| Crystal | Symmetry | Method | Computed direct band gap [eV] |
|---|---|---|---|
| VCr$_4$CuS$_8$ | Pmma, orthorhombic | HSE06 hybrid DFT | 0.66 |
| Ti$_2$MnNiLi$_2$O$_8$ | C2/m, monoclinic | HSE06 hybrid DFT | 2.79 |
| Sr2NiBr6 | P21/c | r²SCAN+U+rVV10 | 2.79 |
| alpha-sodium ferrite | R$\bar{3}$m, rhombohedral | r²SCAN+U | 2.07 |